Calculated properties

compound  symmetry  case  functional  remark  result  lab value
tetragonal sodium gadolinium tungstate  I-4, tetragonal  -  r²SCAN  -  VB effective density of states at 300 K 2.8e+20 per cm³; valence-band separation E_v1 − E_v2 within the VBM spin channel 0.00 eV; energy distance to the opposite-spin VBM 0.03 eV  -
palladium  Fm-3m, cubic  Rh at infinite dilution  r²SCAN  it replaces Pd  ΔH_sol (elemental solute reference) 0.17 eV; enthalpy of solution at saturation 0.17 eV; volume difference relative to the pure host -0.7 Å³ per solute atom; magnetic moment of the solute atom 1.4 Bohr magnetons  -
Pd2BiTe3  P-3m1  P substituting for Te, 1 in 18  r²SCAN  -  D(E) averaged from about 0.4 eV below to about 0.4 eV above E_F 0.459 states/eV per atom  -
GeMnO6Sn  P312, trigonal  -  r2SCAN+U  -  E_form -1.90 eV/atom  -
Ba2PbS4Sr  P2/m, monoclinic  on the lattice of Ba2SrPbSe4  r²SCAN  -  lowest zone-center optical phonon frequency (negative if imaginary) -41.21 cm-1; mean electronic dielectric constant ε_∞ 5.233; static refractive index n(0) averaged over directions 2.288  -
indium monofluoride  P4/nmm, tetragonal  (101) slab, F termination above In  r2SCAN+rVV10  -  electron work function 3.85 eV  -
Ni3S2  R32  -  rev-vdW-DF2  -  E_form -0.42 eV/atom  formation enthalpy = -203 kJ/mol (trigonal, 298 K)
MnPdRh6  P4/mmm, tetragonal  -  r²SCAN  -  density of states at the Fermi energy 1.45 per eV per atom  -
VMoSSe3  P3m1  -  HSE06+D3(BJ)  -  volume per atom 18.2 Å³ per atom  -
KYBeF6  P21/m  -  HSE06  -  calculated bandgap 9.84 eV  -
SrCu(OH)4·H2O  P2/c, monoclinic  -  HSE06  -  calculated smallest direct gap 4.31 eV  -
B4NbW2  Immm, orthorhombic  -  the bands' velocities (r2SCAN, with PBEsol's spin-orbit correction)  -  intraband plasma energy at the r2SCAN level 6.04 eV  -
CIn2NNb4  P-3m1, trigonal  -  r²SCAN  -  number of 4d electrons per niobium atom in filled states 4.0; E_F-referenced center of mass of the occupied Nb 4d partial DOS -3.08 eV; number of 5s electrons per indium atom in filled states 1.1; E_F-referenced center of mass of the occupied In 5s partial DOS -6.09 eV; number of 5p electrons per indium atom in filled states 2.1; E_F-referenced center of mass of the occupied In 5p partial DOS -3.33 eV  -
GeN6Sr7  Pbcn, orthorhombic  missing Ge atom  r2SCAN with HSE06 band edges  -  ZPL (e⁻ capture at q = +2) 1.17 eV; Franck–Condon shift for electron capture at charge +2 1.05 eV  -
Ca2PbSe3  Immm, orthorhombic  -  r2SCAN+rVV10  -  d_NN(Ca–Se) 2.95 Å; d_NN(Pb–Se) 3.00 Å  -
aluminum tetraoxycarbide  Cmc2_1, orthorhombic  substitutional Pt on the Al site (site 1 of 3), 1 in 24  vdW-DF-C09  -  cell spin magnetic moment 1 Bohr magnetons; largest on-site spin moment 0.341 Bohr magnetons  -
AgKO  I4/mmm, tetragonal  interstitial O  DD-RSH-CAM  -  (0/−) thermodynamic transition level above the valence band edge 2.08 eV; (0/−) thermodynamic transition level below the conduction band edge 2.17 eV  -
In2ThN2  P3m1  -  r²SCAN  -  volume per atom 20.8 Å³ per atom  -
S7Sn4Te  R3m, rhombohedral  -  HSE06  -  volume per atom 24.9 Å³ per atom  -
DySe2Tl  R-3m, rhombohedral  holes  r2SCAN with spin–orbit coupling  -  maximum power factor divided by relaxation time at 300 K 2.4 ×10¹⁰ W/(m K² s); maximum power factor divided by relaxation time at 600 K 6.6 ×10¹⁰ W/(m K² s); maximum power factor divided by relaxation time at 900 K 12 ×10¹⁰ W/(m K² s)  -
Hf3Zr3GaBi2  P-62m  -  r²SCAN  -  resistivity–mean free path product along the worst axis 82.1 ×10⁻¹⁶ Ω m²  -
Bi2ClErO4  P4/mmm, tetragonal  Bi-on-Er antisite defect  HSE06  further charges may be stable; 4f levels left out  (2+/0) thermodynamic transition level above the valence band edge 0.65 eV; (2+/0) thermodynamic transition level below the conduction band edge 1.80 eV  -
NpZn3P3  P63/mmc  -  r²SCAN  -  intensity reflection coefficient at 450 nm 40 %; intensity reflection coefficient at 550 nm 36 %; intensity reflection coefficient at 633 nm 32 %; intensity reflection coefficient at 650 nm 32 %  -
Ba3Fe2RuSe9  P-3m1, trigonal  -  HSE06  -  magnetic moment 0.91 μ_B/atom  -
MgPd2Te  P4/mmm, tetragonal  -  r²SCAN  -  Im ε_inter at ħω = 0.5 eV 30; Im ε_inter at ħω = 0.75 eV 14; Im ε_inter at ħω = 1 eV 10; Im ε_inter at ħω = 1.25 eV 9.8; Im ε_inter at ħω = 1.5 eV 11; Im ε_inter at ħω = 2 eV 10  -
marcasite iron ditelluride  -  -  HSEsol  -  spin magnetic moment of Fe 0.00 Bohr magnetons  -
RhSi  P21/c  holes  HSE06 with spin–orbit coupling  -  Seebeck coefficient α for a doping density of 1e+18/cm³ at 300 K -4 μV/K; Seebeck coefficient α for a doping density of 1e+19/cm³ at 300 K -4 μV/K; Seebeck coefficient α for a doping density of 1e+20/cm³ at 300 K 1 μV/K; Seebeck coefficient α for a doping density of 1e+21/cm³ at 300 K 19 μV/K  -
Au3O6Sc  P-1, triclinic  holes  r2SCAN with spin–orbit coupling  The undoped crystal's own electrons and holes change the coefficient by 10 μV/K or more up to 10¹⁸ per cm³ at 900 K, and the second set's often at heavier doping and lower temperature too. Those values hang on the gap, and on giving electrons and holes the same relaxation time. r2SCAN usually makes a gap too narrow. HSE06 gives these bands a gap of 2.52 eV  Seebeck coefficient α for a doping density of 1e+18/cm³ at 600 K 722 μV/K; Seebeck coefficient α for a doping density of 1e+19/cm³ at 600 K 524 μV/K; Seebeck coefficient α for a doping density of 1e+20/cm³ at 600 K 330 μV/K; Seebeck coefficient α for a doping density of 1e+21/cm³ at 600 K 162 μV/K  -
Al2CS  P-4m2, tetragonal  missing C atom  DD-RSH-CAM  -  (4+/2+) thermodynamic transition level above the valence band edge 0.38 eV; (4+/2+) thermodynamic transition level below the conduction band edge 1.15 eV  -
Co6Zn2CN  P4/mmm  -  r2SCAN with spin–orbit coupling  -  orbital moment of N for c-axis magnetisation 0.002 Bohr magnetons; orbital contribution to the N magnetic moment with spins oriented along the a axis 0.002 Bohr magnetons  -
Zr5Ge4  R3  -  r²SCAN  -  G 62 GPa; Young's modulus of elasticity 158 GPa  -
Cu2Ti  I4/mmm, tetragonal  -  r²SCAN  -  CIE L* 78; CIELAB red-green coordinate a* -4; CIELAB b* (+ yellow, − blue) 8; C* 10  -